Simulation summary

1. Pt (space group Fm-3m, No. 225): PBE volume of the conventional unit cell (4 atoms) 62.35 Å³
2. C5FeO5 (space group C2/c, No. 15): PET-MAD-S 1.6+D3(BJ) (machine-learned potential) volume of the conventional unit cell 661.8 Å³, number of formula units Z 4
3. MgLaPt (space group P4/nmm): PBEsol volume of the conventional unit cell 137.4 Å³, number of atoms in the cell 6
4. V5Mo (space group P-3m1, No. 164): PBEsol volume of the conventional unit cell (6 atoms) 79.84 Å³
5. La3Al4Ge2 (space group C2/m, No. 12): r2SCAN+SOC volume of the conventional unit cell 437.1 Å³, number of formula units Z 2, volume per atom 24.28 Å³
6. RbNaLiAsCl6 (space group R3, No. 146): SevenNet-l3i5+D3(BJ) (machine-learned potential) volume of the conventional unit cell (hexagonal axes) 847.7 Å³, number of atoms in the cell 30, volume per atom 28.26 Å³
7. Sr3SSe2 (space group Immm, No. 71): TM volume of the conventional unit cell 351.5 Å³, number of formula units Z 2
8. CoNi3Rh (space group C2/c, No. 15): r²SCAN volume of the conventional unit cell (40 atoms) 454.4 Å³